Calculated properties

Within PBEsol+DMFT, NbZr3Se5Te3 in P3m1 is found to have an electronic heat capacity coefficient γ of 13.50 mJ/(mol K²).
Within PBEsol+DMFT, a (100) film of Al₂PdTi₃ (~10 Å thick ({110} of the parent tetragonal lattice)) is found to have an electronic heat capacity coefficient γ of 30.822 mJ/(mol K²).
a RuB(10-10) slab in #194 (4.9 Å thick layer) was studied in PBEsol+DMFT, where its electronic heat capacity coefficient γ equals 2.900 mJ/(mol K²).
Cr₄N in #65 was studied in PBEsol+DMFT, where its electronic heat capacity coefficient γ equals 20.690 mJ/(mol K²).
Al₄MoTi in #74 was studied in PBEsol+DMFT, where its electronic heat capacity coefficient γ equals 9.966 mJ/(mol K²).
NbTaHfC₃ in #107 was studied in PBEsol+DMFT, where its electronic heat capacity coefficient γ equals 4.470 mJ/(mol K²).
NiAgO₂ in #15 was studied in PBEsol+DMFT, where its electronic heat capacity coefficient γ equals 25.012 mJ/(mol K²).
Within PBEsol+DMFT, VFeCoGa in F-43m is found to have an electronic heat capacity coefficient γ of 26.516 mJ/(mol K²).
Within PBEsol+DMFT, Ag₃Co₄Ru in #47 is found to have an electronic heat capacity coefficient γ of 195.36 mJ/(mol K²).
FeMn in #65 ((010)-plane biaxial strain: -2.4%) was studied in PBEsol+DMFT, where its electronic heat capacity coefficient γ equals 13.760 mJ/(mol K²).
NiVSi in #62 was studied in PBEsol+DMFT, where its electronic heat capacity coefficient γ equals 7.935 mJ/(mol K²).
Co₂RbSe₂ in #139 was studied in PBEsol+DMFT, where its electronic heat capacity coefficient γ equals 34.810 mJ/(mol K²).
CrTiP₈ in #5 was studied in PBEsol+DMFT, where its electronic heat capacity coefficient γ equals 19.72 mJ/(mol K²).
Within PBEsol+DMFT, SnAuCo in #139 (at a pressure of 12 GPa) is found to have an electronic heat capacity coefficient γ of 7.320 mJ/(mol K²).
AgMo₄ in #87 was studied in PBEsol+DMFT, where its electronic heat capacity coefficient γ equals 11.830 mJ/(mol K²).
V₂WN in #12 was studied in PBEsol+DMFT, where its electronic heat capacity coefficient γ equals 8.788 mJ/(mol K²).